Computed values

## alpha-tin
MS2 results
unit cell volume (8 atoms): 277.6 Å³
volume per atom: 34.70 Å³

## MgHg$_{7}$SSe$_{7}$ (P3m1)
GGA-PBEsol results
remark: doubtful: two programs disagree under PBEsol
unit cell volume (16 atoms): 449.2 Å³

## ZnGa$_{2}$Se$_{4}$ (zinc gallium selenide) (Fd$\bar{3}$m)
N12 results
unit cell volume (56 atoms): 1203 Å³

## Cd$_{8}$S$_{6}$TeSe (Pm)
vdW-DF3-opt1 results
unit cell volume: 425.1 Å³
number of formula units Z: 1

## Y$_{2}$Tl$_{2}$N (yttrium thallium nitride) (P$\bar{3}$m1)
r2SCAN+rVV10 results
unit cell volume: 108.7 Å³
number of formula units Z: 1

## Cu2GeSeS2 (Cc)
r2SCAN+rVV10 results
unit cell volume (24 atoms): 457.7 Å³
volume per atom: 19.07 Å³

## intermetallic NbAl$_{4}$ (I4/m)
r²SCAN results
unit cell volume: 160.4 Å³
number of formula units Z: 2

## SrHfF4 (I4/mcm)
r²SCAN results
unit cell volume (Z = 4): 390.5 Å³